Simulation summary

formula & symmetry & method & result \\
\hline
Zn2Ni(BC4N4)3(CN)4 & P3m1, trigonal & r²SCAN+rVV10 & volume of the conventional unit cell (Z = 1) 596.6 Å³ \\
Hf2Nb2WC5 & R3m & HSE12s & cell volume V (hexagonal axes, Z = 3) 339.8 Å³ \\
ScZrRuCu & F-43m & revTPSS & cell volume V (16 atoms) 267.3 Å³; volume per atom 16.70 Å³ \\
ZrS & Cmcm & MACE-MPA-0 (machine-learned potential) & cell volume V 141.7 Å³; number of atoms in the cell 8; volume per atom 17.72 Å³ \\
CaLi2In & Fm-3m, cubic & PET-OMAD-S (machine-learned potential) & unit-cell volume 340.7 Å³; number of formula units Z 4 \\
TaSiC2 & P63mc & DFT-PBEsol & volume of the conventional unit cell 97.34 Å³; number of formula units Z 2 \\
Y3HfSb5 & P6_3/mcm, hexagonal & r²SCAN+rVV10 & unit-cell volume 462.6 Å³; number of formula units Z 2 \\
In2Ga2STe5 & Cm & DFT-HSE06 & cell volume V 662.5 Å³; number of atoms in the cell 20; volume per atom 33.13 Å³ \\
La2Pt3Ag3 & Amm2, orthorhombic & DFT-r2SCAN & unit cell volume 341.5 Å³; number of formula units Z 2 \\
CsRbPb2I6 & P4/mmm & DFT-PBEsol & conventional cell volume 485.8 Å³; number of formula units Z 1 \\
TiPtAl2 & Fm-3m, cubic & DFT-PBEsol & cell volume (Z = 4) 236.1 Å³ \\
GeHgS2 & P3m1, trigonal & DFT-r2SCAN & unit-cell volume 95.03 Å³; number of atoms in the cell 4 \\
fluorite-type SnO2 & Fm-3m & PW91 & conventional cell volume 134.5 Å³; number of atoms in the cell 12; volume per atom 11.21 Å³ \\
CsLiSO & P3m1, trigonal & LAK & volume of the unit cell (8 atoms) 207.7 Å³ \\
zinc-blende GaN & - & rev-vdW-DF2 & unit cell volume (Z = 4) 92.66 Å³ \\
Sr2TiSnO6 & Pmm2 & DFT-PBEsol & unit cell volume (10 atoms) 126.4 Å³ \\
Na2SbNbO6 & Fm-3m, cubic & SevenNet-0 (machine-learned potential) & unit cell volume (40 atoms) 507.1 Å³; volume per atom 12.68 Å³ \\
Sr3Ag2Zn2Sb4 & P-3m1, trigonal & DFT-r2SCAN & unit cell volume (Z = 1) 310.7 Å³ \\
CdSiN2 & I-42d, tetragonal & DFT-HSE06 & unit cell volume (16 atoms) 187.4 Å³ \\
Mg2CdCu3O6 & P3m1, trigonal & PET-OMat-S (machine-learned potential) & unit cell volume 123.2 Å³; number of formula units Z 1 \\
Ac3Au3Sb4 & I-43d & DFT-r2SCAN & cell volume (40 atoms) 1142 Å³; volume per atom 28.55 Å³ \\
KAlMo2O8 & P-3m1, trigonal & PBE0 & unit cell volume (12 atoms) 193.2 Å³ \\
MnVO4 & Pmn2_1, orthorhombic & DFT-PBE & cell volume 127.6 Å³; number of formula units Z 2; volume per atom 10.63 Å³ \\
CsCaHCl2 & P4/mmm & DFT-PBEsol & volume of the unit cell (Z = 1) 132.5 Å³; volume per atom 26.51 Å³ \\